Simulation summary

Crystal	System	Functional	Remark	Binding energy of the complex ($\mathrm{Lu_{Hf}}$[−1] + $\mathrm{Li_{i}}$[0] -> ($\mathrm{Lu_{Hf}}$-$\mathrm{Li_{i}}$)[−1], energy cost of separating the pair) [eV]
monoclinic HfO$_{2}$	Li in an interstitial position paired with Lu incorporated on the Hf sublattice	PBE0	some electrons of Lu_Hf–Li_i(-1) may be the host's own	0.16